DFT (PBEsol) run on LaIrGe3 in I4mm, #107 finished: conventional cell volume = 195.6 Å³, number of formula units Z = 2, volume per atom = 19.56 Å³
r²SCAN+D4 run on VO2(IO3) in Cc finished: conventional cell volume = 384.7 Å³, number of formula units Z = 4, volume per atom = 13.74 Å³
DFT (PBEsol) run on BaAg2GeSe3S in Cm, #8 finished: conventional cell volume = 401.1 Å³, number of formula units Z = 2, volume per atom = 25.07 Å³
r2SCAN meta-GGA run on BeTe in F-43m finished: conventional cell volume = 181.0 Å³, number of formula units Z = 4
DFT (PBEsol) run on CdZnO2 in P3m1, #156 finished: conventional cell volume = 55.20 Å³, number of atoms in the cell = 4, volume per atom = 13.80 Å³
r2SCAN meta-GGA run on Gd2RhIr in Fm-3m finished: conventional cell volume (Z = 4) = 327.8 Å³, volume per atom = 20.49 Å³
MS-B86bl run on Mg2CuGaSe4 in I-4, #82 finished: conventional cell volume (Z = 2) = 393.4 Å³
r2SCAN meta-GGA run on La4PdCu2Si3HCl in R3m, #160 finished: conventional cell volume (hexagonal axes) = 762.1 Å³, number of formula units Z = 3, volume per atom = 21.17 Å³
r²SCAN+rVV10 run on PbGe2Se3 in Cmcm, #63 finished: conventional cell volume = 589.2 Å³, number of atoms in the cell = 24
r2SCAN meta-GGA run on ScHfRuAl in P4mm finished: conventional cell volume = 71.00 Å³, number of atoms in the cell = 4
r2SCAN meta-GGA run on Y3MgH4 in P4/mmm finished: conventional cell volume (Z = 1) = 126.4 Å³
r2SCAN meta-GGA run on Ta6CN2 in P-31m finished: conventional cell volume (Z = 1) = 121.0 Å³